formula, space group, system, functional, ⟨δ⟩ relative to NpAl2 [mm/s]
Cl4 F1 Np2 O2, #12, 237Np Mössbauer spectrum, DFT (r2SCAN), -15